{"formula": "monoclinic palladium ruthenium chloride (PdRuCl₆)", "sg": "C2/m", "xc": "r²SCAN+rVV10", "mean Ru spin magnetic moment including the spin polarization it induces [μB]": 2}
{"formula": "monoclinic silver magnesium chromium oxide (AgMgCr₂O₈)", "sg": "C2/m", "xc": "r²SCAN", "mean Ag spin magnetic moment including the spin polarization it induces [μB]": 1}
{"formula": "monoclinic cesium rubidium osmium oxide (CsRbOs₂O₈)", "sg": "C2/m", "xc": "r²SCAN+rVV10", "mean Os spin magnetic moment including the spin polarization it induces [μB]": 1}
{"formula": "SrGeIrO6", "sg": "P-31c", "xc": "r²SCAN", "mean Ir spin magnetic moment including the spin polarization it induces [μB]": 2.79}
{"formula": "monoclinic Ti-Nb-Cu compound Ti₂Nb₃Cu₂", "sg": "C2/m", "xc": "r²SCAN", "mean Ti spin magnetic moment including the spin polarization it induces [μB]": 0.89}
{"formula": "hexagonal yttrium magnesium carbide (Y₂MgC)", "sg": "P6₃/mmc", "xc": "r²SCAN", "mean Y spin magnetic moment including the spin polarization it induces [μB]": 0.26}
{"formula": "trigonal sodium chromium hydride (Na₃Cr₂H₉)", "sg": "P3̄m1", "xc": "r²SCAN", "mean Cr spin magnetic moment including the spin polarization it induces [μB]": 2.94}
{"formula": "Pd5Pt", "sg": "Cmmm", "xc": "r²SCAN", "mean Pt spin magnetic moment including the spin polarization it induces [μB]": 0.42}
{"formula": "orthorhombic EuSbO₂I", "sg": "Cmcm", "xc": "r²SCAN+U", "mean Eu spin magnetic moment including the spin polarization it induces [μB]": 6.98}
{"formula": "orthorhombic calcium manganese nitride (CaMnN₃)", "sg": "Cmcm", "xc": "r²SCAN", "mean Mn spin magnetic moment including the spin polarization it induces [μB]": 1.3}
{"formula": "Ba3Mn2RuO9", "sg": "R3m", "xc": "r²SCAN", "mean Ru spin magnetic moment including the spin polarization it induces [μB]": 1.8}
{"formula": "triclinic lithium iron iridium oxide (Li₃FeIrO₅)", "sg": "P1̄", "xc": "r²SCAN+U", "mean Fe spin magnetic moment including the spin polarization it induces [μB]": 5}
{"formula": "monoclinic barium chromium tungsten oxide (BaCrWO₆)", "sg": "C2", "xc": "r²SCAN+U", "mean Cr spin magnetic moment including the spin polarization it induces [μB]": 2}
{"formula": "rhombohedral KVS₂O₈", "sg": "R3̄", "xc": "r²SCAN+U", "mean V spin magnetic moment including the spin polarization it induces [μB]": 2}
{"formula": "Sr2SnRuO6", "sg": "Fm-3m", "xc": "r²SCAN", "mean Ru spin magnetic moment including the spin polarization it induces [μB]": 1.92}
{"formula": "monoclinic vanadium phosphide (VP₄)", "sg": "C2/c", "xc": "r²SCAN", "mean V spin magnetic moment including the spin polarization it induces [μB]": 1.93}
{"formula": "rhombohedral zinc iron selenide (Zn₄FeSe₅)", "sg": "R3m", "xc": "r²SCAN", "mean Fe spin magnetic moment including the spin polarization it induces [μB]": 3.81}
{"formula": "tetragonal barium scandium molybdenum oxide (Ba₂ScMoO₆)", "sg": "P4₂/mnm", "xc": "r²SCAN+U", "mean Mo spin magnetic moment including the spin polarization it induces [μB]": 1}
{"formula": "orthorhombic CuGdCaSe₂S", "sg": "Cmcm", "xc": "r²SCAN", "mean Gd spin magnetic moment including the spin polarization it induces [μB]": 7}